Simulation summary

Formula	Space group	System	Method	Remark	Result
Ba3RuO6	C2/m	(110) surface, ending in half a plane of O over Ba	r2SCAN	-	vacuum work function 3.48 eV
B3 BeTe	-	-	derived from diffusion Monte Carlo on cohesion (with LDA's fixed nodes) and from the RPA on formation and cohesion (on r2SCAN's orbitals)	-	cohesive-energy deficit in the random-phase approximation (RPA) 0.13 eV per atom
La3IrPt2Zn3	P-62m	-	r2SCAN	-	elastic stiffness constant C11 113 GPa; elastic stiffness constant C12 68.5 GPa; elastic stiffness constant C13 78.8 GPa; elastic stiffness constant C33 147 GPa; elastic stiffness constant C44 38.6 GPa
SrRhCuGe2	I-4m2	-	r2SCAN+rVV10	-	cell volume per atom 18.7 Å3/atom
Bi5 Ga3 In2	I-4m2	-	PBEsol	-	lowest Γ-point phonon frequency excluding acoustic modes (imaginary reported as negative) 23.26 1/cm
P5 Sb1	P2_1/m	-	r2SCAN	-	cell volume per atom 21.6 Å3/atom
C12H6N2O4Pb	Pmn2_1	-	r2SCAN+rVV10	-	compression modulus 34 GPa
As2 S1 Zr6	C2/m	-	r2SCAN	-	per-atom electron population of the occupied Zr(4d) states 3.2; occupied Zr 4d band center relative to the Fermi level -1.95 eV; per-atom electron population of the occupied As(4s) states 1.5; occupied As 4s band center relative to the Fermi level -11.85 eV; per-atom electron population of the occupied As(4p) states 3.7; occupied As 4p band center relative to the Fermi level -4.00 eV
C14H10CdN12S2	P21/c	-	r2SCAN+rVV10	-	pressure derivative of the band gap -30.6 meV/GPa; calculated dE_g/d ln V 0.42 eV; calculated V(∂Eg^dir/∂V) 0.15 eV; bulk modulus 13.7 GPa
Hf2AuZn6	P-3m1	-	r2SCAN	-	elastic shear modulus 29.1 GPa; Young's modulus E 80.6 GPa; Poisson ratio (ν) 0.39; density 10.9 g/cm^3; bulk modulus 116 GPa; elastic anisotropy (universal index) 1.9
amorphous Ni54Ti27Mo19	-	-	r2SCAN	a learned potential made the glass; this method failed its lab check	thermal conductivity at 600 K 10.3 W/m-K
Ag16 Os1 S8 Se16 Sn7	Pm	-	r2SCAN+rVV10	-	density 5.74 g/cm^3; energy above the lowest-energy combination of other phases 88 meV atom⁻¹; cohesive energy (E_coh) 3.37 eV per atom
Al1 Na4 O8 V3	C2/m	-	r2SCAN+U	-	nearest-neighbour Al–O distance 1.95 Å; nearest-neighbour V–O distance 2.01 Å; nearest-neighbour Na–O distance 2.33 Å
Na3Cd2AsO6	C2/m	Na vacancy, site 4g at 0 0.34 0	r2SCAN with HSE06 band edges	further charges may be stable	number of unpaired spins in charge state 0 1; number of unpaired spins in charge state -1 0.00
hexagonal SrAl2O4	P6_3	CB electrons	r2SCAN + spin-orbit coupling	-	S (300 K, doping 1e+18 cm⁻³) -386 μV K⁻¹; S (300 K, doping 1e+19 cm⁻³) -197 μV K⁻¹; S (300 K, doping 1e+20 cm⁻³) -60 μV K⁻¹
N4 Pa1 Pu2 Y1	P2/m	-	r2SCAN	-	density of states at the Fermi level with spin-orbit coupling 0.26 per eV per atom